RhPtNi2Ge2 [P4mm] by PET-OMat-S (machine-learned potential) => cell volume V 81.49 Å³, number of atoms in the cell 6
monoclinic InSbO4 [P2_1/c, no. 14] by r2SCAN meta-GGA => cell volume V (Z = 2) 146.6 Å³
cubic LiZrCoSi [P-43m, no. 215] by r2SCAN meta-GGA => cell volume V 215.2 Å³, number of atoms in the cell 16
monoclinic TiSnSe2Te2 [C2/m, no. 12] by MS0 => cell volume V (Z = 2) 329.1 Å³, volume per atom 27.42 Å³
monoclinic NaLiMn2O4 [P2, no. 3] by DFT (PBEsol) => cell volume V 79.51 Å³, number of formula units Z 1
rhombohedral double perovskite Ba2BiSbO6 by PET-OMAD-S (machine-learned potential) => cell volume V (hexagonal axes, 30 atoms) 469.0 Å³
rhombohedral In2Ge2Te [R-3m, no. 166] by r2SCAN+rVV10 => cell volume V (hexagonal axes, Z = 6) 918.9 Å³
Ca3MgIn [Cmcm] by PET-OMAD-S (machine-learned potential) => cell volume V 613.6 Å³, number of formula units Z 4, volume per atom 30.68 Å³
HfTiAl2 [P4/mmm] by r2SCAN meta-GGA => cell volume V 69.43 Å³, number of atoms in the cell 4
hexagonal PdSe [P6_3/mmc, no. 194] by PET-OMAD-S (machine-learned potential) => cell volume V 71.06 Å³, number of atoms in the cell 4
tetragonal CuGa2PSe2 [I-4m2, no. 119] by r2SCAN meta-GGA => cell volume V 255.3 Å³, number of atoms in the cell 12
trigonal Ga2TeSe [P-3m1, no. 164] by rev-vdW-DF2 => cell volume V 445.5 Å³, number of formula units Z 4